1. CaV2(HPO4)(PO4)2 [P21/c]: r2SCAN+U electron density of states mass 11 m_e, effective density of conduction states at 300 K 9.7e+20 per cm³, distance to the next conduction band of its spin 0.00 eV, hole mass 21 m_e, hole density of states mass 13 m_e, effective density of valence states at 300 K 1.2e+21 per cm³
2. LiAg2Br3 [Cc]: r2SCAN+rVV10 electron density of states mass 0.32 m_e, effective density of conduction states at 300 K 4.6e+18 per cm³, distance to the next conduction band 1.95 eV, hole mass 1.9 m_e, hole density of states mass 2.0 m_e, effective density of valence states at 300 K 7.3e+19 per cm³
3. KMnP₄O₁₂ [C2/m]: r2SCAN+U electron density of states mass 17 m_e, effective density of conduction states at 300 K 1.7e+21 per cm³, distance to the next conduction band of its spin 0.00 eV, hole density of states mass 19 m_e, effective density of valence states at 300 K 2e+21 per cm³, distance to the next valence band of its spin 0.00 eV
4. CsAgThSe₃ [Cmcm]: r2SCAN+rVV10 electron density of states mass 1.3 m_e, effective density of conduction states at 300 K 3.9e+19 per cm³, distance to the next conduction band 0.01 eV, hole mass 0.97 m_e, hole density of states mass 1.6 m_e, effective density of valence states at 300 K 5.3e+19 per cm³
5. Ba2MgSi2O7 [C2/c]: r2SCAN electron density of states mass 0.47 m_e, effective density of conduction states at 300 K 8e+18 per cm³, distance to the next conduction band 0.73 eV, hole mass 5.1 m_e, hole density of states mass 6.4 m_e, effective density of valence states at 300 K 4.1e+20 per cm³
6. CuPdScO4 [Imma]: r2SCAN electron density of states mass 2.3 m_e, effective density of conduction states at 300 K 8.7e+19 per cm³, distance to the next conduction band 0.00 eV, hole mass 6.9 m_e, hole density of states mass 9.3 m_e, effective density of valence states at 300 K 7.1e+20 per cm³
7. CsRbIn₂Br₈ [I4̄]: r2SCAN+rVV10 electron density of states mass 0.52 m_e, effective density of conduction states at 300 K 9.5e+18 per cm³, distance to the next conduction band 0.82 eV, hole mass 4.9 m_e, hole density of states mass 8.1 m_e, effective density of valence states at 300 K 5.8e+20 per cm³
8. Li₃VSiO₄(CO₃) [P2₁/m]: r2SCAN+U electron density of states mass 30 m_e, effective density of conduction states at 300 K 4.2e+21 per cm³, distance to the next conduction band of its spin 0.00 eV, hole density of states mass 21 m_e, effective density of valence states at 300 K 2.4e+21 per cm³, distance to the next valence band of its spin 0.08 eV
9. Ba₂Gd₂O₅ [P4mm]: r2SCAN electron density of states mass 0.79 m_e, effective density of conduction states at 300 K 1.7e+19 per cm³, distance to the next conduction band of its spin 0.26 eV, hole mass 1.0 m_e, hole density of states mass 6.8 m_e, effective density of valence states at 300 K 4.4e+20 per cm³
10. Rb₂NaLiTe₂ [Ibam]: r2SCAN+rVV10 electron density of states mass 0.25 m_e, effective density of conduction states at 300 K 3.1e+18 per cm³, distance to the next conduction band 0.60 eV, hole mass 1.5 m_e, hole density of states mass 3.2 m_e, effective density of valence states at 300 K 1.4e+20 per cm³
11. Rb₂CdH₄ [Pnma]: r2SCAN electron density of states mass 1.5 m_e, effective density of conduction states at 300 K 4.5e+19 per cm³, distance to the next conduction band 0.00 eV, hole mass 2.2 m_e, hole density of states mass 3.7 m_e, effective density of valence states at 300 K 1.8e+20 per cm³
12. C₁₄H₁₈Cl₄ [P2₁/c]: r2SCAN+rVV10 electron density of states mass 8.5 m_e, effective density of conduction states at 300 K 6.2e+20 per cm³, distance to the next conduction band 0.00 eV, hole mass 17 m_e, hole density of states mass 8.8 m_e, effective density of valence states at 300 K 6.5e+20 per cm³
13. Tl3Pb2PaS6 [C2/m]: r2SCAN+rVV10 electron density of states mass 11 m_e, effective density of conduction states at 300 K 8.7e+20 per cm³, distance to the next conduction band 0.10 eV, hole mass 1.1 m_e, hole density of states mass 1.4 m_e, effective density of valence states at 300 K 4e+19 per cm³
14. TlErIn2Br6 [R3]: r2SCAN+rVV10 electron density of states mass 4.0 m_e, effective density of conduction states at 300 K 2e+20 per cm³, distance to the next conduction band 0.43 eV, hole mass 3.1 m_e, hole density of states mass 3.3 m_e, effective density of valence states at 300 K 1.5e+20 per cm³
15. CsRbAsP2 [Fmmm]: r2SCAN+rVV10 electron density of states mass 0.59 m_e, effective density of conduction states at 300 K 1.1e+19 per cm³, distance to the next conduction band 0.34 eV, hole mass 0.90 m_e, hole density of states mass 0.97 m_e, effective density of valence states at 300 K 2.4e+19 per cm³
16. K2TaBr2Cl4 [C2/m]: r2SCAN+rVV10 electron density of states mass 3.1 m_e, effective density of conduction states at 300 K 1.4e+20 per cm³, distance to the next conduction band of its spin 0.03 eV, hole mass 5.3 m_e, hole density of states mass 4.4 m_e, effective density of valence states at 300 K 2.3e+20 per cm³